Calculated properties

- LiCo2 [Fd-3m, no. 227]: DFT-PBE density ρ 5.48 g cm⁻³, cohesive energy 3.72 eV/atom, DOS at E_F 0.83 per eV per atom
- InSbSe3 [R3m, no. 160], two-dimensional (2D) nanosheet, layer count 1: PBE+D3(BJ) cleaving energy 0.4 J/m^2
- YMnRu [Imma, no. 74]: DFT (r2SCAN) formation energy -0.3 eV/atom
- MnF3 [P21/c]: r²SCAN+U energy above the lowest-energy combination of other phases -73 meV atom⁻¹
- CrNbVO6 [P4_2nm, no. 102], transition: Curie: r²SCAN fit to orders width of the magnon spectrum from mapping the energies of magnetic orders onto a spin model 139 meV, spin-wave stiffness D from energy mapping 88 meV Å²
- CuZn [Fd-3m]: DFT-PBEsol (remark: without LO-TO splitting) ω_max(Γ) 213 1/cm
- LiNiPd2 [I4/mmm], double counting: fixed, kelvin: 600: PBEsol+DMFT at 600 K with a fixed double counting, paramagnetic DMFT-calculated electronic gap of the paramagnet 0.0 eV, maximum single-axis long-lived local moment of the paramagnetic phase from DMFT 0.7 Bohr magnetons, maximum instantaneous local moment along a single axis (DMFT) 1.06 Bohr magnetons
- cubic boron phosphide: GW (G₀W₀@PBE) calculated band gap E_g 1.9 eV; vs expt.: band gap = 2.1 eV (zincblende, 300 K)